rMS-RPBEl gives MgAg6Al in P4/mmm a cell volume of 136.6 Å³ and a number of formula units Z of 1.
PBEsol predicts that tetragonal WCaO₄ in I4₁/amd, tetragonal has a cell volume of 359.5 Å³ and a number of atoms in the cell of 24.